According to PBE, trigonal Al2NP [P3m1, trigonal] has a unit cell volume of 61.00 Å³ and a number of formula units Z of 1. At the PET-MAD-S 1.6 (machine-learned potential) level, monoclinic Na2In2S3Se [C2, monoclinic] shows a cell volume of 437.2 Å³ and a number of atoms in the cell of 16.